Computed values

Compound	Space group	Case	Theory	Result
CuHf4Si3	Pmm2	-	r2SCAN	smallest principal value of the phonon-limited resistivity tensor at room temperature 20.70 μΩ·cm
HfSc3N4	Cmmm	-	PBEsol	smallest principal value of the phonon-limited resistivity tensor at room temperature 9.58 μΩ·cm; resistivity anisotropy ρ_max/ρ_min 1.03; Ziman resistivity ρe-ph at T = 77 K 0.39 μΩ·cm; relative temperature coefficient of the electron-phonon resistivity, d(ln ρ)/dT, at room temperature 0.528 % per K; electron momentum relaxation time at room temperature (Drude model) 18.6 fs; unscreened plasma energy ħω_p calculated with the PBEsol functional 5.21 eV
C54-TiSi2	-	spin-orbit: if heavy	r2SCAN	smallest principal value of the phonon-limited resistivity tensor at room temperature 10.33 μΩ·cm; resistivity anisotropy ρ_max/ρ_min 1.13; phonon contribution to the resistivity at 77 K from Ziman's formula with the r2SCAN functional and any spin-orbit coupling (SOC) correction 0.73 μΩ·cm; phonon-limited TCR at room temperature (r2SCAN, including any SOC correction) 0.424 % per K; τ_Drude (300 K, r2SCAN, SOC-corrected where applicable) 15.5 fs; unscreened plasma frequency (r2SCAN, spin-orbit corrected where applicable) 5.32 eV
Sc2AsS	I41/amd	spin-orbit: if heavy	r2SCAN	smallest principal value of the phonon-limited resistivity tensor at room temperature 18.65 μΩ·cm; resistivity anisotropy ρ_max/ρ_min 1.05; phonon contribution to the resistivity at 77 K from Ziman's formula with the r2SCAN functional and any spin-orbit coupling (SOC) correction 2.07 μΩ·cm; phonon-limited TCR at room temperature (r2SCAN, including any SOC correction) 0.383 % per K; τ_Drude (300 K, r2SCAN, SOC-corrected where applicable) 11.1 fs; unscreened plasma frequency (r2SCAN, spin-orbit corrected where applicable) 4.83 eV
CuPdTe2	P-3m1	-	PBEsol	smallest principal value of the phonon-limited resistivity tensor at room temperature 13.56 μΩ·cm; resistivity anisotropy ρ_max/ρ_min 1.01; Ziman resistivity ρe-ph at T = 77 K 2.77 μΩ·cm; relative temperature coefficient of the electron-phonon resistivity, d(ln ρ)/dT, at room temperature 0.345 % per K; electron momentum relaxation time at room temperature (Drude model) 7.9 fs; unscreened plasma energy ħω_p calculated with the PBEsol functional 6.74 eV